Calculated properties

| formula | space group | functional | remark | result |
|---|---|---|---|---|
| monoclinic CsCuCl3 | C2/c | r²SCAN | - | cell volume V (40 atoms) 1111 Å³; volume per atom 27.77 Å³ |
| orthorhombic Ni3Pd2Pt3 | Pmmm | r²SCAN | - | unit cell volume 109.1 Å³; number of formula units Z 1 |
| GaAl2PSb2 | P3m1 | PET-OMAD-S (machine-learned potential) | - | unit-cell volume (6 atoms) 154.5 Å³ |
| tetragonal In2AlGaSe4 | I-42m | r²SCAN | - | conventional cell volume (16 atoms) 412.0 Å³; volume per atom 25.75 Å³ |
| hexagonal PON | P-6 | r²SCAN | - | unit-cell volume (Z = 6) 276.7 Å³ |
| orthorhombic K2Mn3S4 | C222 | GGA-PBE | - | conventional cell volume 409.0 Å³; number of atoms in the cell 18; volume per atom 22.72 Å³ |
| Al2PAs | P3m1 | GFN1-xTB (tight binding) | - | unit cell volume 171.9 Å³; number of formula units Z 2; volume per atom 21.48 Å³ |
| orthorhombic BaPbSn2O6 | Amm2 | GGA-PBE | - | unit cell volume (Z = 2) 287.5 Å³; volume per atom 14.38 Å³ |
| Fe5Ga | P4/mmm | PET-OMat-S (machine-learned potential) | - | unit cell volume (Z = 1) 71.29 Å³ |
| rhombohedral LiYSeS | R3m | r²SCAN | - | unit cell volume (hexagonal axes) 261.5 Å³; number of atoms in the cell 12 |
| Co6Mg3Al2Si | Immm | PET-OMat-S (machine-learned potential) | - | unit-cell volume 292.2 Å³; number of formula units Z 2; volume per atom 12.18 Å³ |
| cubic Pb2FeBiO6 | Fm-3m | r²SCAN | - | unit cell volume (40 atoms) 541.2 Å³; volume per atom 13.53 Å³ |
| monoclinic YTaS4 | P2/m | SevenNet-0+D3(BJ) (machine-learned potential) | - | conventional cell volume 133.3 Å³; number of formula units Z 1 |
| trigonal Cu2ThSb2 | P-3m1 | MS1 | doubtful: the cell isn't fully relaxed | unit-cell volume 113.2 Å³; number of atoms in the cell 5; volume per atom 22.64 Å³ |
| rhombohedral Zr6AlO | R-3 | mBEEF | - | volume of the conventional unit cell (hexagonal axes, 24 atoms) 470.1 Å³; volume per atom 19.59 Å³ |
| tetragonal ThPd2Ge2 | I4/mmm | SevenNet-0 (machine-learned potential) | - | unit-cell volume (10 atoms) 193.1 Å³ |
| MnSnF6 | P312 | r2SCAN+U | - | unit cell volume (Z = 1) 109.4 Å³ |
| rhombohedral Sn3Si11 | R3m | r²SCAN | - | unit-cell volume (hexagonal axes, Z = 3) 966.9 Å³; volume per atom 23.02 Å³ |
| Fe2PtPd | Pmmm | EAM (force field) | - | unit cell volume 52.02 Å³; number of formula units Z 1; volume per atom 13.00 Å³ |
| cubic KI | Fm-3m | PBEsol, at 300 K with vibrations, on the crystal relaxed again in that | - | unit cell volume (8 atoms) 357.8 Å³; volume per atom 44.73 Å³ |
| Ca4Cd2SbAsBi2 | Cm | r²SCAN | - | unit cell volume (20 atoms) 585.6 Å³; volume per atom 29.28 Å³ |
| monoclinic TiGe3O8 | C2/m | rigid-ion Morse (force field) | - | cell volume V (24 atoms) 231.8 Å³; volume per atom 9.660 Å³ |
| monoclinic BaCaAu2Zn2 | C2/m | PET-MAD-S 1.6 (machine-learned potential) | - | unit cell volume 295.5 Å³; number of formula units Z 2; volume per atom 24.63 Å³ |
| monoclinic La2Cd7Bi7 | Cm | r²SCAN | - | conventional cell volume 1071 Å³; number of atoms in the cell 32 |